We ran HSE06 on MnNa3Cl6 [P21/c] and found that its max. abs. magnetic moment per Mn atom (within atomic spheres) is 3.76 Bohr magnetons.
When In3Cu2La3 [C2/m] is calculated with r2SCAN, the stiffness matrix element C46 is 4.3 GPa.
We ran r²SCAN+rVV10 on a cubic Ag(111)/cubic ThRh3(111) junction and found that its work of separation is 2.80 J/m2, its shortest interfacial contact distance is 2.82 Å and its contact potential V_c is 0.53 eV.
We ran r2SCAN on Cr23C6-type Co21Mo2B6 and found that its Drude plasma frequency is 2.42 eV, its v_F,rms is 1.68 ×10⁵ m/s, its λ × ρ_0 is 18.2 ×10⁻¹⁶ Ω m² and its charge-current spin polarization P_j is 49 %.
When RbK2C2O6 [R-3m] is calculated with r2SCAN, the nearest-neighbour C–O distance is 1.28 Å, the nearest-neighbour K–O distance is 2.85 Å and the nearest-neighbour Rb–O distance is 2.85 Å.
We ran HSE06 on MnAl2Se2S2 [C2] and found that its calculated bandgap is 3.5 eV.
We ran r2SCAN on ordered Li3Ba0.5Ca1.5PN4(1 0 2) [P21/c] and found that its surface energy σ is 0.9 J/m2.
When n-type carriers in L12 Al3Ho is calculated with r²SCAN+SOC (remark: The undoped crystal's own electrons and holes change the coefficient by 10 μV/K or more up to 10²¹ per cm³ at 300 K, up to 10²¹ at 600 K and up to 10²¹ at 900 K, and the second set's often at heavier doping and lower temperature too. Those values hang on the overlap, and on giving electrons and holes the same relaxation time. r2SCAN can close a real gap. In the DFT code and without spin-orbit coupling, HSE06 gives these bands no gap), the peak relaxation-time-normalized power factor at 600 K is 0.0044 ×10¹⁰ W/(m K² s) and the peak relaxation-time-normalized power factor at 900 K is 0.11 ×10¹⁰ W/(m K² s).